Computed values

1. RhZnH (P4/mmm): r2SCAN volume of the unit cell (3 atoms) 30.21 Å³
2. La2 Mg1 Tm1 (Fm-3m): PBE volume of the unit cell (Z = 4) 517.0 Å³
3. LaYNi2Al4 (Amm2): r2SCAN volume of the unit cell 301.9 Å³, number of atoms in the cell 16
4. Ni3 Sn1 Y3 (Cmcm): PBEsol volume of the unit cell (Z = 4) 542.6 Å³